crystal  space group  method  result
Bi₂SbS  R-3m, rhombohedral  MS-B86bl  unit-cell volume (hexagonal axes, Z = 3) 340.4 Å³; volume per atom 28.37 Å³
Ba2NiRuO6  Fm-3m  r2SCAN  cell volume V (40 atoms) 512.4 Å³; volume per atom 12.81 Å³
Ba2ScNbO6  P4/mmm  PBEsol  volume of the unit cell 138.2 Å³; number of formula units Z 1
GeSi₆C₇  R3m, rhombohedral  PBE  cell volume V (hexagonal axes, Z = 3) 451.0 Å³; volume per atom 10.74 Å³
MnP-type NiSi  -  MACE-MPA-0 (machine-learned potential)  unit cell volume 96.62 Å³; number of atoms in the cell 8
Ta₅NbIr₄Pt₂Al₄Sb₂  Amm2, orthorhombic  r2SCAN  cell volume 618.1 Å³; number of atoms in the cell 36
PtZnGa₂  P-3m1, trigonal  PET-OMAD-S (machine-learned potential)  unit cell volume 69.55 Å³; number of atoms in the cell 4; volume per atom 17.39 Å³
V2TiSi2C5  P3m1  PBEsol  volume of the unit cell (10 atoms) 111.9 Å³; volume per atom 11.19 Å³
Lu₃YTeSe₅  P1, triclinic  optB86b-vdW  cell volume (Z = 1) 279.4 Å³
LiAlTe₂  I-42d, tetragonal  PBEsol  cell volume 471.3 Å³; number of formula units Z 4
LaZnSi  P-6m2, hexagonal  PBEsol  cell volume (Z = 1) 65.32 Å³
AlS  Fmm2, orthorhombic  LDA  unit cell volume (16 atoms) 334.6 Å³; volume per atom 20.91 Å³
TaPd₃Si₅  Imm2, orthorhombic  r2SCAN  unit-cell volume 298.7 Å³; number of atoms in the cell 18; volume per atom 16.59 Å³
Ti₃VAl₂N₂  P-6m2, hexagonal  r2SCAN  unit cell volume (Z = 2) 202.9 Å³
Mg2Cd8S6TeSe3  Pm  r2SCAN  conventional cell volume 537.7 Å³; number of formula units Z 1
K₂WCl₆  Fm-3m, cubic  PBE  unit-cell volume (36 atoms) 982.9 Å³